Compound, Symmetry, Method, Result
hexagonal diamond Sn, P63/mmc, rev-vdW-DF2, cell volume 144.0 Å³; number of atoms in the cell 4; volume per atom 36.00 Å³
lanthanum niobate, Cmmm, SevenNet-0 (machine-learned potential), unit cell volume (12 atoms) 183.5 Å³
LaIrB (lanthanum iridium boride), P21/c, r²SCAN, unit cell volume (Z = 4) 231.0 Å³; volume per atom 19.25 Å³
Ni-Cu compound NiCu, C2/m, MACE-MPA-0 (machine-learned potential), cell volume 91.28 Å³; number of formula units Z 4; volume per atom 11.41 Å³